First-principles data

At the PW91 level, Ti₃Sn (Fm3̄m, No. 225) shows a unit cell volume of 287.7 Å³ and a number of formula units Z of 4.

According to HSE06, CuBiO₃ (P2₁/c, No. 14) has a unit cell volume (20 atoms) of 279.8 Å³.

At the r2SCAN level, Zn2GeO4 (R-3) shows a unit cell volume (hexagonal axes, 126 atoms) of 1673 Å³ and a volume per atom of 13.28 Å³.

At the PBE level, Na₃MnP₂ (Ibam, No. 72) shows a unit cell volume (24 atoms) of 520.3 Å³.

According to r2SCAN, ordered YNbGe₀.₅Si₀.₅ (P4mm, No. 99) has a unit cell volume of 126.2 Å³, a number of atoms in the cell of 6 and a volume per atom of 21.04 Å³.

According to r2SCAN+rVV10, Na₂Sn₂Se₃ (C2/c, No. 15) has a unit cell volume of 771.1 Å³ and a number of atoms in the cell of 28.

According to r2SCAN, indium oxide hydroxide (Pmn2₁, No. 31) has a unit cell volume (Z = 2) of 80.24 Å³.

According to r2SCAN, BaIn2Sb4 (Pnma) has a unit cell volume of 935.5 Å³ and a number of atoms in the cell of 28.